Calculated properties

When Ga3Al2Bi3Sb2 (C2) is calculated with r2SCAN meta-GGA, the unit-cell volume (Z = 2) is 617.3 Å³. We ran r2SCAN meta-GGA on Hf2Al3 (P4/m) and found that its unit-cell volume (Z = 2) is 180.0 Å³.